Compound; Symmetry; Method; Result
PI₃ (phosphorus triiodide); P6₃, No. 173; SevenNet-l3i5+D3(BJ) (machine-learned potential); "unit-cell volume 303.7 Å³; number of formula units Z 2"
La₂YBiO₄Te₂; Amm2, No. 38; MACE-MPA-0 (machine-learned potential); "unit cell volume 424.7 Å³; number of atoms in the cell 20"
PtZnO2; P4/nmm; rev-vdW-DF2; "unit-cell volume 99.00 Å³; number of formula units Z 2"
Ca₂ScN₃; Immm, No. 71; rSCAN; "cell volume (12 atoms) 164.7 Å³; volume per atom 13.73 Å³"
CsRbSCl₆; P4/nmm, No. 129; PET-MAD-S 1.6 (machine-learned potential); volume of the unit cell (18 atoms) 519.1 Å³
Sc₆MgZnO₂; Fm-3m, No. 225; HSEsol; unit-cell volume (40 atoms) 669.6 Å³
Th₆PtC₄; C2/m, No. 12; r2SCAN+rVV10; unit cell volume (22 atoms) 477.4 Å³
Te₁₆O₃₃; P1, No. 1; r2SCAN+rVV10; conventional cell volume (49 atoms) 736.0 Å³